Computed values

With r2SCAN+rVV10, we obtain for Rb3TaS4 in Pnma a crystal density of 3.73 g/cm^3, an energy above the convex hull of competing phases of -209 meV/atom and a cohesive energy of 4.39 eV atom⁻¹. Calculations on C1 Cl4 F4 Ti1 in P-1 with DFT (r2SCAN) yield a crystal density of 2.23 g/cm^3, an energy above the convex hull of competing phases of 43 meV/atom and a cohesive energy of 3.99 eV atom⁻¹. Calculations on beta-HGaO2 with DFT-PBEsol yield a crystal density of 5.456 g/cm^3, a nearest-neighbor distance averaged over all atoms of 1.381 angstrom, an a of 2.970 angstrom, a unit-cell edge length b of 4.296 angstrom, a c lattice constant of 4.901 angstrom and an average distance from the Ga site to its 6 nearest neighbors of 2.004 angstrom. In the lab, HGaO2 (orthorhombic, Pnma) shows a density of 5.2 g/cm³. Calculations on As1 Hg1 K1 in P63/mmc with DFT (r2SCAN) yield a crystal density of 5.83 g/cm^3, an energy above the convex hull of competing phases of -39 meV/atom, a cohesive energy of 1.85 eV atom⁻¹ and a N(EF) of 0.03 per eV per atom.